Simulation summary

- KInTe2 in I4/mcm, (100) surface, ending in Te over KIn, from the bulk band edges: r²SCAN+rVV10 surface ionization energy 5.59 eV
- MgZn2N2 in P-3m1, (10-11) surface, 10.2 Å film: HSEsol surface ionization energy 4.27 eV
- Ca3WO6 in P21/c, (010) surface: r2SCAN surface ionization energy 6.03 eV
- Cd7Te8Zn in F-43m, (110)-oriented surface, top layer Te, then Cd4Te2, from the bulk band edges: HSE06 surface ionization energy 5.72 eV
- CuInSTe in Cc, (010)-oriented surface: r²SCAN+rVV10 surface ionization energy 5.03 eV
- BeS4Zn3 in I-42m, (110)-oriented surface, top layer ZnBeS2, then S, from the bulk band edges: r2SCAN surface ionization energy 6.48 eV
- Al2Se3, slab cut parallel to the (110) plane, thickness: approx. 7 Å: HSEsol ionization energy 6.85 eV
- 12H-CdI2 in P-3m1, sheet, 1 layer: r²SCAN+D3(BJ) surface ionization energy 6.64 eV
- Cr2CuNiO8 in C2/m, (112)-oriented surface, top layer O, then 2 O, O and Cr, from the bulk band edges: r²SCAN+U surface ionization energy 7.25 eV
- CaCrLaO6W in Pc, (10-1)-oriented surface, top layer half a plane of O, then O, CaLaCrW, O, 2 O and 2 O, from the bulk band edges: HSE06 surface ionization energy 3.94 eV
- C3N6Sc2 in R-3c, (01-12)-oriented surface: r²SCAN+rVV10 surface ionization energy 6.62 eV
- Cu2S5Sr2Zr in C2/m, (10-1)-oriented surface, top layer Cu, then S, from the bulk band edges: HSE06 surface ionization energy 5.24 eV